Simulation summary

With HSE06+SOC, we obtain for InP/AlP0.4375Sb0.5625 on InP(001) a valence band offset ΔE$_v$ (positive if lower in AlP$_{0.4375}$Sb$_{0.5625}$) of -0.401 eV, a calculated band gap of InP of 1.38 eV and a calculated band gap of AlP$_{0.4375}$Sb$_{0.5625}$ of 1.37 eV.
Calculations on Pt substituting for Rh in RhCo7 (Fm-3m) (1 in 4) with r2SCAN yield an energy of substitution of -0.2 eV.
Calculations on CaBAsO$_5$ (P3$_1$21, trigonal) with MACE-MPA-0 (machine-learned potential) yield a formation energy from the elements of -2.3 eV per atom.
Calculations on Mg$_3$CdSe$_4$ (P$\bar{4}$3m, cubic) with r2SCAN+rVV10 yield a root-mean-square displacement of Mg along one axis at 298 K of 0.129 Å, a root-mean-square displacement of Cd along one axis at 298 K of 0.138 Å and a root-mean-square displacement of Se along one axis at 298 K of 0.121 Å.
With r2SCAN, we obtain for LaYGa2O6 (Pmc21) an energy above the convex hull of 37 meV/atom, an atomization energy per atom of 6.04 eV per atom and a density of 6.71 g/cm3.
With PBEsol, we obtain for the (10$\bar{1}$0) facet of HfTiGe (P$\bar{6}$2m, hexagonal) (6.1 Å thin film) an E$_{surf}$ of 2.5 J/m2.
Calculations on AuGaS$_2$ (R$\bar{3}$m, rhombohedral) (absolute temperature 600 K) with r2SCAN yield a phonon thermal conductivity of 3.4 W/mK, a lattice thermal conductivity κ$_{pure}$ of isotopically pure material of 3.4 W/mK, a lattice thermal conductivity κ$_L$ for 100 nm grains of 2.4 W/mK, a lattice heat diffusivity of 1.7 mm²/s, a C$_V$ of 2.00 MJ/(m³ K) and a mode-heat-capacity-weighted average anharmonic linewidth as a percentage of frequency of 6.0.
With r2SCAN+U, we obtain for Cs$_2$CuPu$_3$O$_{12}$ (P$\bar{1}$, triclinic) a 5p-projected electron count per Cs site in the occupied bands of 5.9, a barycentre of the filled part of the Cs 5p band referenced to the valence band edge E$_v$ of -7.13 eV, a 3d-projected electron count per Cu site in the occupied bands of 9.1, a barycentre of the filled part of the Cu 3d band referenced to the valence band edge E$_v$ of -2.29 eV, a 6d-projected electron count per Pu site in the occupied bands of 1.6 and a barycentre of the filled part of the Pu 6d band referenced to the valence band edge E$_v$ of -3.91 eV.
Calculations on HfRu2In (Fm-3m) with TM yield a DOS near E$_F$ (about ±0.2 eV) of 1.049 states/eV per atom and an average Fermi velocity of 2.835 10⁵ m/s.
Calculations on tungstyl chloride (Pmc2$_1$, orthorhombic) with HSE06 yield a calculated monolayer band gap of 3.27 eV.
With r2SCAN+U shifted to the HSE06 gap, we obtain for Cr$_2$Ti$_3$V(PO$_4$)$_6$ (P1, triclinic) a calculated offset of the absorption onset above the band gap of 0.00 eV, a direct absorption onset at α = 10 μm⁻¹ of 1.66 eV, a direct absorption coefficient at 589 nm of 0.85 per μm and a maximum theoretical PV efficiency for a 0.5-micrometer-thick absorber (direct absorption only) of 22.1 %.
Calculations on Cd$_4$CrPaO$_8$ (R3m, rhombohedral) with HSE06 yield a calculated E$_g$ (direct) of 2.29 eV and a calculated electronic band gap E$_g$ with SOC included of 2.27 eV.